## mercury indium gallium selenide HgInGaSe₄ in Aem2, no. 39
DFT (PBEsol) results
cell volume V: 742.3 Å³
number of atoms in the cell: 28

## nickel rhodium selenide NiRh₂Se₄ in C2/m, no. 12
DFT (r2SCAN) results
unit cell volume (Z = 2): 257.6 Å³

## NaZr3O2N2 in R-3m
DFT (r2SCAN) results
cell volume V (hexagonal axes): 292.6 Å³
number of formula units Z: 3
volume per atom: 12.19 Å³

## SrPb2SnTe3S in Pm
DFT (r2SCAN) results
cell volume V: 269.9 Å³
number of atoms in the cell: 8
volume per atom: 33.73 Å³